DFT results

formula  space group  case  theory  remark  result
AlGaZnF$_{6}$  P312, No. 149  -  DFT-r2SCAN  -  ΔE$_{hull}$ 118 meV/atom; E$_{coh}$ 4.36 eV/atom; theoretical density 3.56 g/cc
TcRbHCl$_{6}$  P1, No. 1  -  r2SCAN+rVV10  -  atomic volume 23.8 Å3/atom
glassy Al$_{50}$N$_{50}$ (at.%)  -  Fe atom occupying an Al site  DFT-HSE06  this method failed its lab check in oxides; a learned potential made the glass  site-to-site standard deviation of the ε(0/-1) transition level relative to the valence band maximum 0.61 eV
glassy As$_{13}$Se$_{87}$ (at.%)  -  -  r2SCAN+rVV10  a learned potential made the glass  mass per unit volume 4.27 g/cc
Nb$_{2}$VC$_{2}$  R$\bar{3}$m, No. 166  -  DFT-PBEsol  -  K$_{0}$ 251 GPa
PbB$_{2}$O$_{3}$F$_{2}$  P31m, No. 157  -  DFT-r2SCAN  -  rms displacement of Pb along c at 298 K 0.088 angstrom; r.m.s. amplitude of thermal vibration of Pb transverse to the c-axis at T = 298 K 0.089 angstrom; rms displacement of B along c at 298 K 0.083 angstrom; r.m.s. amplitude of thermal vibration of B transverse to the c-axis at T = 298 K 0.066 angstrom; rms displacement of O along c at 298 K 0.098 angstrom; r.m.s. amplitude of thermal vibration of O transverse to the c-axis at T = 298 K 0.069 angstrom
(0 0 1)-oriented La$_{5}$Si$_{4}$ surface  P4$_{1}$2$_{1}$2, No. 92  a half-occupied layer of La termination above Si  DFT-r2SCAN  -  work function Φ 2.75 eV
Pd$_{13}$W$_{3}$  Amm2, No. 38  Nb atom occupying a W lattice site (next to 11 Pd and 1 W), substitution level 1/6  DFT-PBEsol  -  mean density of states in a window of roughly ±0.4 eV centred on E$_{F}$ 0.758 states/eV per atom
L11 AgPd  R$\bar{3}$m, No. 166  Cu atom occupying a Pd lattice site, substitution level 1/16  rev-vdW-DF2  -  mean density of states in a window of roughly ±0.4 eV centred on E$_{F}$ 0.474 states/eV per atom
glassy Si$_{33.33}$O$_{66.67}$ (at.%)  -  Re atom occupying a Si site, arithmetic mean over sites  DFT-HSE06  this method missed its lab check; a learned potential made the glass; HSE06 spreads holes too much in silica  unrelaxed charge transition level from E$_{VBM}$, +2 → +1 in the +2 geometry 2.38 eV; vertical transition level (+2 → +1), depth below the conduction band minimum 5.12 eV; unrelaxed charge transition level from E$_{VBM}$, +1 → 0 in the +1 geometry 4.95 eV; vertical transition level (+1 → 0), depth below the conduction band minimum 2.54 eV; unrelaxed charge transition level from E$_{VBM}$, 0 → +1 in the 0 geometry 2.07 eV; vertical transition level (0 → +1), depth below the conduction band minimum 5.43 eV
NiNbSi  Imma, No. 74  -  DFT-PBEsol  -  minimum optical phonon frequency ω$_{min}$ at the Γ point (imaginary modes negative) 139.4 cm⁻¹; electron-phonon coupling constant λ 0.239; mean free path of electrons at 300 K 6.362 nm
AlKP$_{2}$S$_{7}$  C2, No. 5  -  r2SCAN shifted to the HSE06 gap  -  static refractive index n(0) 2.17; ion-clamped dielectric constant 4.72; refractive index at a wavelength of 589 nm 2.26; optical anisotropy Δn in the long-wavelength limit 0.144; optical anisotropy Δn (589 nm) 0.178; Abbe value 18